Formula	Symmetry	Functional	Mean fractional linewidth ⟨Γ/ω⟩ at room temperature from the r2SCAN+U phonon Boltzmann equation [%]
monoclinic Na₃Mn₂Cl₈ (sodium manganese chloride)	C2/m	Boltzmann equation in r²SCAN+U+rVV10	10.34